Computed values

r²SCAN run on Cu₂Pd₇Ba₃ in R3̄m, No. 166 finished: density of states at the Fermi energy = 0.18 per eV per atom
MS1 run on CrNb₃C₄ in Pm3̄m, No. 221, -2% biaxial strain parallel to (001) finished: calculated band-gap energy = 0.0 eV
r²SCAN run on (011̄2) ZnRh₃Sc₂ surface in P3̄m1, No. 164 finished: electron work function = 4.1 eV
BLYP run on Ga₃InSe₃S, neutral gallium antisite on the indium site in a sheet, 32-atom supercell, referenced to the pure elements (remark: doubtful: it includes the strain energy of another functional's geometry) finished: ΔE_f = -0.5 eV
r²SCAN with HSE06 band edges run on wurtz-stannite SnCdLi₂S₄, vacant sulfur site, lattice site 2a (0 0.68 0.63), growth environment most favourable for its incorporation (remark: further charges may be stable) finished: ΔH_f (E_F = E_VBM + E_g/2) = 1.08 eV
r²SCAN run on Ca5Si2N6 in C2/m finished: heat capacity per unit mass at constant volume and 298 K = 0.700 J/(g K)
r²SCAN+U run on Co₄Fe₈V₃O₃₀P₃ in C2, No. 5 finished: maximal altermagnetic spin-splitting energy = 0.41 eV, average altermagnetic spin splitting = 0.159 eV, energy gain of the most stable altermagnetic configuration over the lowest non-altermagnetic one = 8.3 meV per magnetic atom
r²SCAN+rVV10 run on CuC₄ONH₇Cl in C2/m, No. 12 finished: B_0 = 14 GPa
r²SCAN+rVV10 run on GaInAg₂Te₄ in I4̄, No. 82 finished: formation energy = -0.3 eV/atom
r²SCAN run on PtPdSr₂ in P4/mmm, No. 123 finished: calculated band-gap energy = 0.0 eV
r²SCAN run on Zn₃PtY₄ in P4/mmm, No. 123 finished: imaginary part of the interband dielectric function at 3 eV = 11, imaginary part of the interband dielectric function at 5 eV = 6.9
r²SCAN+U run on inverse spinel Fe₂NiO₄ in Imma, No. 74, T/K = 600 finished: κ_L ∥ a (within one 100 nm grain) = 7.7 W/mK, lattice contribution to the thermal conductivity along b within one grain of size 100 nm = 6.9 W/mK, c-axis κ_ph within one 100 nm crystallite = 6.8 W/mK
r²SCAN run on Cr₂WTi in Fm3̄m, No. 225 finished: volume = 14 Å^3/atom
HSE run on pyrochlore Ti₂Lu₂O₇ finished: ε_∞ = 4.91, index of refraction (n) = 2.22, birefringence Δn = 0.000, R (below E_g) = 0.143, optical polarizability = 16.9 Å³ per formula unit
r²SCAN+rVV10 run on GeSeS₃ in C2/c, No. 15 finished: formation energy = -0.2 eV/atom
r²SCAN+rVV10 run on amorphous Sb29Se71 finished: energy of formation ΔE_f = -0.100 eV/atom
r²SCAN+rVV10 run on a-Si₀.₆₆Al₀.₁₄Ti₀.₁₂B₀.₀₈Ox (remark: a learned potential made the glass) finished: harmonic heat capacity at 500 K = 0.963 J/(g K), harmonic heat capacity at 600 K = 1.03 J/(g K)
HSE run on ScInK₂S₄ in P3̄m1, No. 164 finished: elastic constant C33 = 91.39 GPa, elastic constant C44 = 25.34 GPa, Poisson's ratio (Voigt–Reuss–Hill average) = 0.258, polycrystalline P-wave velocity = 5.257 km s⁻¹, v_t (polycrystal) = 3.000 km s⁻¹, θ_D^el = 346.6 K
r²SCAN run on CaCuP2O7 in P21/c, (100) surface, ending in Ca over O finished: γ_surf = 0.6 J/m2
r²SCAN run on RuNb₄ in C2/m, No. 12 finished: imaginary part of the interband dielectric function at 3 eV = 18, imaginary part of the interband dielectric function at 5 eV = 16
WC run on Na3AuO in Pm-3m finished: electron effective mass m* = 0.23 mₑ
r²SCAN+rVV10 run on CdAgRbSe₂ in Cmme, No. 67 finished: electron DOS effective mass = 0.28 mₑ, conduction band effective density of states N_c at 300 K = 3.7e+18 cm^-3, energy distance from the lowest conduction band to the next = 0.78 eV, valence-band hole effective mass = 0.83 mₑ, density of states effective mass of holes = 0.99 mₑ, effective density of states in the valence band at 300 K = 2.5e+19 cm^-3
r²SCAN run on CrGdON in Pca2₁, No. 29 finished: V_zz(N) = -0.72 ×10²¹ V/m², N quadrupolar asymmetry parameter η_Q = 0.72, N NQCC (absolute value) = 0.358 MHz, highest ν_NQR(N) = 0.333 MHz
HSE run on Mg2Cd3S3Te2 in Cm, neutral S vacancy (site 1 of 3), 30-atom cell, from the pure elements (remark: doubtful: it includes the strain energy of another functional's geometry) finished: ΔE_f = 4.5 eV